Q: What does r²SCAN give for YAu₂Sn in Fm-3m?
A: The real part of the dielectric constant at a wavelength of 633 nm is -16 and the dielectric loss factor ε″ at 633 nm wavelength is 13.

Task: estimate the r2SCAN+U+rVV10 result for WCl3 in P1 (at 300 K).
Answer: median mean free path of heat-carrying phonons 31 nm, median speed of heat-carrying phonons 1.4 km/s and median relaxation time τ of the heat carriers 22 ps

Task: estimate the r²SCAN result for BaSr₃Mg₄Ag₄ in Amm2.
Answer: density 4.399 g/cm³, mean distance to the closest neighbouring atom 3.063 Å, lattice constant a 6.541 Å, unit-cell edge length b 6.536 Å, unit-cell edge length c 16.40 Å and mean nearest-neighbour (NN) distance of barium for a coordination number of 9 3.596 Å

Task: estimate the r2SCAN+SOC result for BaBr₃ in P-1.
Answer: V/N 41 A^3/atom

Q: What does r²SCAN give for TaVP in P-62m?
A: The σ_abs/V for a small spherical nanoparticle in water at λ = 400–700 nm is 9.5 μm²/μm³ and the σ_abs/V for a small spherical nanoparticle in water at λ = 700–1350 nm is 3.0 μm²/μm³.

Q: What does r²SCAN give for PbPu(AsO₄)₂ in C2/m?
A: The per-atom electron population of the occupied O(2p) states is 4.9 and the centre of gravity of the occupied O 2p states with respect to the top of the valence band is -3.08 eV.

Q: What does rVV10 give for a sheet of Hf₂SnS₆ in P-31m (3-layer stack)?
A: The cleavage energy is 0.4 J m⁻².

Q: What does r2SCAN shifted to the HSE06 gap give for Y₄Zr₃O₁₂ in P-1?
A: The 589 nm refractive index along an indicatrix axis inclined at 51° to b is 2.00, the refractive index at 589 nm for light polarized at 37° to a is 2.03 and the 589 nm refractive index along an indicatrix axis inclined at 39° to b is 2.04.

Task: estimate the HSE06 result for tetragonal InGaAs₂ (112) [zincblende (110)]/tetragonal CdSnP₂ (110), lattice match 2 (remark: not checked against measurements).
Answer: valence band offset ΔE_v (positive if lower in CdSnP₂) 0.41 eV and conduction band offset ΔE_c (positive if lower in CdSnP₂) -0.20 eV

Task: estimate the r2SCAN+rVV10 result for Sr₂AlSnTe₅ in Cmc2₁.
Answer: average net Bader charge per Sr atom 1.49 e, average net Bader charge per Al atom 1.97 e, average net Bader charge per Sn atom 0.77 e and average net Bader charge per Te atom -1.14 e

Task: estimate the r2SCAN+rVV10 result for Ba₂FeTe₃ in Pnma.
Answer: total magnetic moment per atom 0.0 μB per atom

Task: estimate the r²SCAN result for Cs₂Li₂HfS₄ in C2/m.
Answer: per-atom electron population of the occupied Cs(5p) states 5.9, centre of gravity of the occupied Cs 5p states with respect to the top of the valence band -8.17 eV, per-atom electron population of the occupied Hf(5d) states 2.5, per-atom electron population of the occupied S(3p) states 5.1 and centre of gravity of the occupied S 3p states with respect to the top of the valence band -1.62 eV

Q: What does r2SCAN+U give for LiMoSb₂O₈ in Cmmm?
A: The Mo-site μ_spin magnitude (incl. SOC) is 0.52 μ_B.

Q: What does r²SCAN give for KLiRhF5 in C2/c?
A: The energy above hull (E_hull) is 22 meV atom⁻¹, the cohesion energy is 4.04 eV/atom and the density is 3.62 g/cm³.

Q: What does HSE06 give for the (0001) surface of GeSb2Se4 in R-3m (ending in Se over Sb, from the bulk band edges)?
A: The surface EA is 4.7 eV.

Task: estimate the HSE06 result for Zn migration by the interstitial mechanism in BN (hexagonal, charge +2) (remark: this method missed its lab check).
Answer: (0 0 1) in-plane migration barrier 0.35 eV